First-principles data

| crystal | space group | theory | remark | result |
|---|---|---|---|---|
| delta′-NbN | - | HSE12 | - | unit-cell volume 41.64 Å³; number of atoms in the cell 4 |
| PuIr2 | Fd-3m, #227 | r2SCAN | - | volume of the unit cell (24 atoms) 432.5 Å³; volume per atom 18.02 Å³ |
| CsNa2AsO4 | I-42m, #121 | r2SCAN | - | volume of the conventional unit cell 267.8 Å³; number of formula units Z 2; volume per atom 16.74 Å³ |
| Ni2GaAl | P4/mmm, #123 | rSCAN | - | unit cell volume 47.29 Å³; number of formula units Z 1 |
| zinc-blende HgTe | - | MS-PBEl | - | cell volume (8 atoms) 281.7 Å³ |
| AlSb | Cmcm, #63 | r2SCAN | doubtful: it relaxed to a cell whose proportions differ from the given one's by over 8% | unit-cell volume 199.6 Å³; number of formula units Z 4; volume per atom 24.95 Å³ |
| Ag3InGa3 | P63/mmc | PBEsol | - | unit cell volume (14 atoms) 267.0 Å³ |
| NH4CaBr3 | Pnma, #62 | r2SCAN+rVV10 | - | unit cell volume (36 atoms) 646.2 Å³; volume per atom 17.95 Å³ |
| Al3BAs4 | P-43m | PBEsol | - | volume of the unit cell 163.2 Å³; number of atoms in the cell 8 |
| MgAl2B6 | P6/mmm, #191 | optB86b-vdW | - | unit-cell volume 78.96 Å³; number of formula units Z 1 |
| Ta4Nb3 | I4/mmm, #139 | HSE06 | - | cell volume V 251.6 Å³; number of formula units Z 2 |
| Mo | Im-3m | PBEsol | - | conventional cell volume (2 atoms) 30.75 Å³ |
| CuCd2ZnO4 | P3m1 | SevenNet-l3i5 (machine-learned potential) | - | unit cell volume (Z = 1) 115.5 Å³; volume per atom 14.44 Å³ |
| La2STe2 | Cmc21, #36 | PET-MAD-S 1.6 (machine-learned potential) | - | unit cell volume (20 atoms) 675.2 Å³ |
| Ba3Ge4Se | Pnma, #62 | r2SCAN+rVV10 | - | volume of the unit cell 1011 Å³; number of atoms in the cell 32 |
| Fe2CoNi | P4/mmm, #123 | PBE | - | unit-cell volume (Z = 1) 45.28 Å³; volume per atom 11.32 Å³ |